r²SCAN with HSE06 band edges gives Ni on Mg's site in clinoenstatite (MgSiO3) (space group P21/c) (site 4e at 0.25 0.65 0.47) (remark: further charges may be stable) a zero-phonon line for electron capture in charge state +1 of 5.49 eV, a dFC (electron capture, initial charge state +1) of 1.18 eV, a mean phonon energy Eph for capture of an electron by the +1 charge state of 88 meV, a Huang–Rhys factor S (lower bound, electron capture, q = +1) of 13.4, a classical ΔEb for nonradiative electron capture at charge +1 of 3.93 eV and a peak emission energy Eem for electron capture at charge +1 (if radiative) of 4.31 eV.
r²SCAN with HSE06 band edges predicts that interstitial Li in Bi2P4O13 (space group C2/c) has a zero-phonon line (ZPL) for hole capture at q = 0 of 4.78 eV, a Franck-Condon shift dFC for capture of a hole by a center of charge 0 of 2.11 eV, an average phonon energy for hole capture in charge state 0 of 45 meV, a classical hole capture barrier from the configuration coordinate diagram (initial charge 0) of 0.85 eV, a luminescence peak if a centre of charge 0 captures a hole radiatively of 2.67 eV and a 300 K emission peak width (FWHM) for capture of a VBM hole by the 0 charge state of 0.86 eV.
DD-RSH-CAM predicts that the point defect V(O) in B-Ta2O5 (Wyckoff site 8f, x = 0.11, y = 0.45, z = 0.97) (remark: further charges may be stable) has a zero-phonon line (ZPL) for hole capture at q = +1 of 4.59 eV, a Franck-Condon shift dFC for capture of a hole by a center of charge +1 of 1.18 eV, an average phonon energy for hole capture in charge state +1 of 76 meV, a lower-bound estimate of the Huang–Rhys parameter S for hole trapping in charge state +1 of 15.4, a classical hole capture barrier from the configuration coordinate diagram (initial charge +1) of 2.48 eV and a luminescence peak if a centre of charge +1 captures a hole radiatively of 3.42 eV.
HSE06 predicts that the point defect Va(O) in alpha-V2O5 (space group #59) (4e Wyckoff site, (x, y, z) = (0.25, 0.1, 0.49)) (remark: further charges may be stable) has a zero-phonon line (ZPL) for hole capture at q = +1 of 1.83 eV, a Franck-Condon shift dFC for capture of a hole by a center of charge +1 of 0.76 eV, an average phonon energy for hole capture in charge state +1 of 96 meV, a lower-bound estimate of the Huang–Rhys parameter S for hole trapping in charge state +1 of 7.9, a classical hole capture barrier from the configuration coordinate diagram (initial charge +1) of 0.37 eV and a luminescence peak if a centre of charge +1 captures a hole radiatively of 1.07 eV.
r²SCAN with HSE06 band edges gives the point defect Ba(i) in ferroelectric BaAl2O4 (remark: further charges may be stable) a zero-phonon line (ZPL) for hole capture at q = +1 of 5.12 eV, a Franck-Condon shift dFC for capture of a hole by a center of charge +1 of 1.05 eV, an average phonon energy for hole capture in charge state +1 of 55 meV, a lower-bound estimate of the Huang–Rhys parameter S for hole trapping in charge state +1 of 18.9, a classical hole capture barrier from the configuration coordinate diagram (initial charge +1) of 3.97 eV and a luminescence peak if a centre of charge +1 captures a hole radiatively of 4.07 eV.